| crystal | space group | case | theory | largest principal refractive index in the long-wavelength limit | WDD single-effective-oscillator energy Eo [eV] |
|---|---|---|---|---|---|
| MgCN2 | R-3m | - | r²SCAN with the gap of HSE06, with independent particles | 2.29 | 8.4 |
| Zn(N3)2 | No. 5 | - | r²SCAN with the gap of HSE06, with independent particles | 2.10 | 7.5 |
| monoclinic HfO2 | P21/c | gap: G0W0 | r²SCAN+U with the gap of G₀W₀@r²SCAN, with independent particles | 2.06 | 11.3 |
| Pb2TiO(AsO4)2 | P21/c | - | r²SCAN with the gap of HSE06, with independent particles | 2.08 | 8.2 |
| gamma-BiB3O6 | - | - | r²SCAN with the gap of HSE06, with independent particles | 2.01 | 9.2 |